Calculated properties

We ran r2SCAN with spin–orbit coupling on electrons as charge carriers in Hg3AsS4Cl (#186) and found that its 900 K Seebeck coefficient when doped to 1e+18 carriers per cubic centimeter is -557 μV K⁻¹, its 900 K Seebeck coefficient when doped to 1e+19 carriers per cubic centimeter is -359 μV K⁻¹, its 900 K Seebeck coefficient when doped to 1e+20 carriers per cubic centimeter is -170 μV K⁻¹ and its 900 K Seebeck coefficient when doped to 1e+21 carriers per cubic centimeter is -48 μV K⁻¹. When Ti2GaSi3 (Amm2) is calculated with DFT (r2SCAN), the lightness (L*) is 76, the redness (a*) is 0.00, the color parameter b* is -1 and the CIELAB chroma C* is 1. We ran DFT (r2SCAN) on FePd3As2 (C2/m) and found that its calculated energy band gap is 0.00 eV. We ran Boltzmann equation in r2SCAN on LuCuO2 (#166) (temperature: 300, grain: 20) and found that its isotropic average of the lattice thermal conductivity tensor at 300 K (Boltzmann transport, r2SCAN meta-GGA) is 20.21 W m-1 K-1, its smallest principal value of the lattice thermal conductivity tensor at 300 K from the Boltzmann transport equation with r²SCAN is 19.25 W m-1 K-1, its lattice thermal conductivity anisotropy ratio κ_max/κ_min at 300 K (BTE, r2SCAN) is 1.15, its mean relative spectral width of the phonon modes at 300 K from Boltzmann transport theory at the r²SCAN level is 1.50 %, its wave-like tunneling fraction of the lattice thermal conductivity at 300 K from the Boltzmann transport equation with r2SCAN is 0.00 % and its mean phonon thermal conductivity κph at 300 K and 20 nm grain size calculated with the r2SCAN functional is 4.8 W m-1 K-1.